* NaSc3Sb2O8 [P-3m1]: r2SCAN+rVV10 net magnetic moment 0.00 μB/formula unit
* PdFe2MnB2 [Cmm2]: GGA-PBEsol (remark: another spin order may be lower) net magnetic moment 4.99 μB/formula unit
* FeCa2SbO6 [P21/c]: r2SCAN+U net magnetic moment 0.00 μB/formula unit
* gamma-Ge3N4 [Fd-3m]: HSE net magnetic moment 0.00 μB/formula unit
* KCu3VS4 [P-43m]: HSEsol (remark: another spin order may be lower) net magnetic moment 1.00 μB/formula unit
* TiHfSr4O8 [C2/m]: r²SCAN net magnetic moment 0.00 μB/formula unit
* MnMgO2 [Cm]: SCAN (remark: not the ground state) net magnetic moment 5.0 μB/formula unit
* CrGaFe2O6 [Cm]: r²SCAN net magnetic moment 3.0 μB/formula unit